Calculated properties

Formula; Symmetry; Method; Remark; E_form [eV per atom]
TlPdTc2O8; P-1; r²SCAN; -; -1.28
tetragonal Hf3NbC2N2; P4mm; SCAN; -; -1.38
orthorhombic BaCeAgSeS2; Cmcm; r2SCAN+rVV10; -; -1.86
trigonal lithium lanthanum arsenide (Li3LaAs2); P-3m1; vdW-DF2; doubtful: it includes the strain energy of another functional's geometry; -1.04
orthorhombic IrAuIn2 intermetallic; Pmmm; r²SCAN; -; -0.10
monoclinic praseodymium zinc palladium oxide (Pr2ZnPdO6); P21/c; r²SCAN; -; -2.36
monoclinic magnesium beryllium lead sulfide (MgBePb4S6); Cm; HSE06; -; -0.74
rhombohedral ordered Ge0.5Si0.5; R-3m; r²SCAN; -; 0.01